DFT results

1. C8H8Ag2N6O11Zn (space group P-1): r2SCAN+rVV10 exfoliation energy without relaxing the layer 62.2 meV/Å², layer spacing in the crystal 6.11 Å, shortest contact between layers 1.60 Å